crystal, symmetry, functional, result
YBr3, R-3, r2SCAN+D4, unit-cell volume (hexagonal axes) 846.7 Å³; number of atoms in the cell 24
Cu2 O5 W1, C2/m, HSE06, unit cell volume 443.5 Å³; number of formula units Z 4